| compound | space group | functional | remark | result |
|---|---|---|---|---|
| Li2NbTaSe6 | R-3 | DFT (PBEsol) | - | volume of the conventional unit cell (hexagonal axes) 629.9 Å³; number of atoms in the cell 30 |
| Sr2CoZnO2Se2 | No. 156 | HSE06 hybrid DFT | not the ground state | volume of the conventional unit cell 165.6 Å³; number of atoms in the cell 8; volume per atom 20.70 Å³ |
| YSc5N6 | Pmmm | MACE-MPA-0 (machine-learned potential) | - | volume of the conventional unit cell 145.4 Å³; number of formula units Z 1 |
| Fe2NiPd | No. 12 | PET-OMat-S (machine-learned potential) | - | volume of the conventional unit cell 100.7 Å³; number of atoms in the cell 8 |
| PtNi2 | No. 63 | DFT-LDA | - | volume of the conventional unit cell (12 atoms) 141.1 Å³ |
| CoFe | No. 141 | PET-OMat-S (machine-learned potential) | - | volume of the conventional unit cell 90.85 Å³; number of formula units Z 4 |
| C2O2N2S2 | No. 15 | r2SCAN+D4 | - | volume of the conventional unit cell (Z = 4) 439.0 Å³ |
| Cd3In3As2PSe3 | Pmm2 | r2SCAN meta-GGA | - | volume of the conventional unit cell 338.0 Å³; number of atoms in the cell 12; volume per atom 28.17 Å³ |
| HfIr3B | No. 221 | r2SCAN meta-GGA | - | volume of the conventional unit cell 70.80 Å³; number of formula units Z 1 |
| Ti2V2GaS8 | No. 44 | r2SCAN meta-GGA | - | volume of the conventional unit cell 488.7 Å³; number of atoms in the cell 26 |
| TiPdCu4 | F-43m | r2SCAN meta-GGA | - | volume of the conventional unit cell 305.3 Å³; number of formula units Z 4 |
| Ag3Te2Se | No. 71 | r2SCAN meta-GGA | - | volume of the conventional unit cell (Z = 2) 279.8 Å³ |
| C15 HfV2 | - | RPBE | - | volume of the conventional unit cell 404.7 Å³; number of atoms in the cell 24 |
| La2RhBi4 | No. 115 | r2SCAN+rVV10 | - | volume of the conventional unit cell (7 atoms) 210.6 Å³ |
| Pu2AsCl2 | No. 164 | r2SCAN+rVV10 | - | volume of the conventional unit cell (5 atoms) 136.1 Å³ |
| TiCl3 | P-31m | DFT-LDA | - | volume of the conventional unit cell (8 atoms) 166.6 Å³ |
| Rb2LiAlF6 | No. 123 | r2SCAN meta-GGA | - | volume of the conventional unit cell 399.9 Å³; number of formula units Z 3 |
| Si4SnGe3 | P-43m | PET-OMAD-S (machine-learned potential) | - | volume of the conventional unit cell (8 atoms) 180.5 Å³ |
| kesterite Cu2ZnSiS4 | - | HSE06 hybrid DFT | - | volume of the conventional unit cell 293.3 Å³; number of atoms in the cell 16 |
| MgZn2Te3 | Cc | r2SCAN+rVV10 | - | volume of the conventional unit cell (24 atoms) 715.9 Å³; volume per atom 29.83 Å³ |
| Ca5In | No. 2 | HSE06 hybrid DFT | - | volume of the conventional unit cell 228.9 Å³; number of formula units Z 1; volume per atom 38.16 Å³ |
| AlCl3 | No. 12 | MACE-MPA-0 (a learned potential that was trained on PBE), at its own relaxed structure and not DFT's | - | volume of the conventional unit cell 409.0 Å³; number of formula units Z 4 |
| Mg4Zn7O11 | No. 166 | r2SCAN meta-GGA | - | volume of the conventional unit cell (hexagonal axes, 66 atoms) 631.0 Å³ |
| AgAlMo2O8 | P2 | MACE-MPA-0 (machine-learned potential) | - | volume of the conventional unit cell 140.8 Å³; number of formula units Z 1; volume per atom 11.73 Å³ |